Within r²SCAN+rVV10, monoclinic Ag₄GeTe₃ [Cc, #9] is found to have a modulus of rigidity of 11.4 GPa, a Young's modulus (Y) of 31.1 GPa, a Poisson coefficient of 0.37, a density of 7.16 g/cm³, a B of 39.3 GPa and a universal anisotropy factor A_U of 0.56.
Within r2SCAN, orthorhombic ErNiSn [Pnma, #62] is found to have a reflectance at 450 nm of 43 %, a reflectance at 550 nm of 43 %, a reflectance at 633 nm of 49 % and a reflectance at 650 nm of 50 %.
Within r2SCAN, CaGeO₃ garnet is found to have an electron Fröhlich parameter α_e of 1.81, an electron-polaron binding energy E_b of 128 meV, a polaronic electron mass of 0.59 m_e, a Fröhlich α (holes) of 6.96 and an effective longitudinal optical phonon frequency of 69 meV.
Ba2LuRuO6 [Fm-3m] (started as R-3) was studied in rSCAN (remark: not the ground state), where its computed VBM–CBM gap equals 0.76 eV.
Within PBEsol, cubic CaIn₃ [Pm3̄m, #221] is found to have an intrinsic resistivity at 300 K of 10.7 micro-ohm cm.
tetragonal Zr₂Pd₉Te [P4/mmm, #123] was studied in r2SCAN, where its N(E_F) with SOC equals 0.48 per eV per atom.
cubic Y₆Al₂N [Fm3̄m, #225] was studied in r2SCAN, where its formation energy per atom equals -0.62 eV/atom.
Holes in monoclinic AgZnPO₄ [P2₁/c, #14] was studied in HSE06 + spin-orbit coupling, where its S at carrier concentration 1e+18 cm⁻³ and T = 900 K equals 822 μV/K, its S at carrier concentration 1e+19 cm⁻³ and T = 900 K equals 624 μV/K, its S at carrier concentration 1e+20 cm⁻³ and T = 900 K equals 425 μV/K and its S at carrier concentration 1e+21 cm⁻³ and T = 900 K equals 225 μV/K.
Within r2SCAN, HfTiCo2Cu2Al2 [P-4m2] is found to have a modulus of rigidity of 83.3 GPa, a Young's modulus (Y) of 211 GPa, a Poisson coefficient of 0.27, a density of 8.00 g/cm³, a B of 151 GPa and a universal anisotropy factor A_U of 0.56.
Within r2SCAN, tetragonal Au₂TiSn [P4/mmm, #123] is found to have a reflectance at 450 nm of 52 %, a reflectance at 550 nm of 54 %, a reflectance at 633 nm of 52 % and a reflectance at 650 nm of 52 %.
orthorhombic Y₆Ga₂Al [Immm, #71] was studied in r2SCAN, where its real part of the relative permittivity at 633 nm equals -1.3 and its imaginary part of the dielectric function at 633 nm equals 17.
Within r²SCAN+rVV10, Pnma ZrGe(110) on Cmc21 ZrGeTe4(010) is found to have a minimum distance across the interface d_min of 2.63 angstrom and an interface dipole of -0.755 eV.